[DD-RSH-CAM] TiSnO4 [Cm], O vacancy, site 2a at 0.12 0 0.78 (remark: further charges may be stable): transition level above valence band (+2/+1) = 3.53 eV
[DFT-r2SCAN] NiPt [P4/nmm]: states at the Fermi level = 0.83 per eV per atom
[r2SCAN+U+rVV10] manganese(IV) sulfate [P-3]: volume = 11.6 Å³/atom
[DFT-r2SCAN] Na3IrH6 [Pnma]: electronic permittivity = 3.14, ionic permittivity = 4.48, refractive index = 1.77, birefringence = 0.031, reflectance below the gap = 0.078, electronic polarisability = 11.5 Å³ per formula unit
[r2SCAN+rVV10] NiCo3S4 [R3m]: density = 5.78 g/cm³, cohesive energy = 4.44 eV/atom, states at Fermi level = 0.535 per eV per atom
[DFT-r2SCAN] Os2TiAl [P4/mmm]: formation energy = -0.65 eV/atom
[DFT-r2SCAN] orthorhombic lanthanum gallate [Pnma]: hole mass (along a) = 1.9 m_e, hole mass (along c) = 2.1 m_e, hole mass (along b) = 2.4 m_e
[DFT-PBEsol] Ga3BN3P [P3m1], (11-20)-oriented surface, 6.4 Å film: calculated band gap = 1.21 eV
[DFT-r2SCAN] Cs2CaMgSb2 [P-4m2] (remark: without LO-TO splitting): highest zone-center phonon frequency = 216 cm-1
[mBEEF] Ti2FeIr [P4/mmm]: formation energy = -0.71 eV/atom
[rev-vdW-DF2] Nb2MoTe6 [C2/m], +0.5% biaxial strain in the (100) plane: energy relative to the unstrained cell = 0.230 meV/atom, mean in-plane stress, positive in tension = 0.399 GPa
[DFT-r2SCAN] Sr5Pb3F [I4/mcm]: states at the Fermi level per eV per atom of its element (Sr 4d) = 0.31, states at the Fermi level per eV per atom of its element (Pb 6s) = 0.003, states at the Fermi level per eV per atom of its element (Pb 6p) = 0.79, states at the Fermi level per eV per atom of its element (F 2p) = 0.007
[DFT-r2SCAN] GeSiS4 [I-4], at 600 K: lattice thermal conductivity (a) = 3.9 W/(m K), lattice thermal conductivity (b) = 3.9 W/(m K), lattice thermal conductivity (c) = 5.1 W/(m K)
[r2SCAN with HSE06 band edges] calcium monophosphide [P-62m], N_{P}, site 2e at 0 0 0.3, in the growth that favours it most: formation energy with Fermi level in mid gap = 1.93 eV
[MACE-MPA-0 (machine-learned potential)] Li2MgSnSe4 [I-4]: volume = 26.5 Å³/atom
[DFT-r2SCAN] Ca2CuZn4Si3 [P-4m2]: interband ε2 (3 eV) = 19, interband ε2 (5 eV) = 8.3
[r2SCAN+rVV10] barium hexathiohypodiphosphate [P21/c], at 600 K: lattice thermal conductivity = 0.77 W/(m K), isotopically pure lattice thermal conductivity = 0.77 W/(m K), lattice thermal conductivity in 100 nm grains = 0.63 W/(m K), lattice thermal diffusivity = 0.50 mm²/s, isochoric heat capacity = 1.56 MJ/(m³ K), heat capacity weighted anharmonic linewidth percent of frequency = 5.1
[r2SCAN+rVV10] Sr2ZnAs2 [Cmc21], at 300 K: frequency below which heat is carried (50%) = 42 cm-1, frequency below which heat is carried (90%) = 125 cm-1
[DFT-r2SCAN] BaAl2TeO6 [C2/c]: rms displacement at 298 K (Te, a) = 0.087 Å, rms displacement at 298 K (Te, b) = 0.076 Å, rms displacement at 298 K (Te, c) = 0.081 Å, rms displacement at 298 K (O, a) = 0.107 Å, rms displacement at 298 K (O, b) = 0.113 Å, rms displacement at 298 K (O, c) = 0.090 Å
[HSE06 + SOC] Ba2Ca2P2Se [I4/mmm], electrons: Seebeck coefficient at 900 K (doping 1e+18 per cm³) = -517 μV/K, Seebeck coefficient at 900 K (doping 1e+19 per cm³) = -350 μV/K, Seebeck coefficient at 900 K (doping 1e+20 per cm³) = -169 μV/K
[HSE06 + SOC] B2 cadmium(II) oxide, hole-type charge carriers: highest power factor over relaxation time (300 K) = 19 ×10¹⁰ W/(m K² s), highest power factor over relaxation time (600 K) = 45 ×10¹⁰ W/(m K² s), highest power factor over relaxation time (900 K) = 55 ×10¹⁰ W/(m K² s)
[r2SCAN+rVV10] AlSi4C4N [Pmn21], no spin: density = 3.24 g/cm³, cohesive energy = 6.43 eV/atom
[DFT-r2SCAN] NiCoVS4 [Imma]: magnetisation = 0.16 T, spin polarisation at Fermi level = -4 %
[DFT-r2SCAN] cerium tritelluride [Cmcm]: formation energy = -1.18 eV/atom